DFT results

Calculations on a-Cu$_{43}$Ni$_{16}$Zr$_{11}$B$_{30}$ (at.%) with r²SCAN (remark: a learned potential made the glass; this method failed its lab check) yield a total thermal conductivity at 300 K of 5.03 W/(m K), an electronic thermal conductivity at 300 K of 4.34 W/(m K) and a vibrational thermal conductivity at 300 K of 0.68 W/(m K). With r²SCAN, we obtain for a-W$_{56}$Cu$_{39}$P$_5$ (at.%) (remark: a learned potential made the glass; some cells are partly ordered; this method failed its lab check) a total thermal conductivity at 300 K of 5.25 W/(m K), an electronic thermal conductivity at 300 K of 4.67 W/(m K) and a vibrational thermal conductivity at 300 K of 0.58 W/(m K).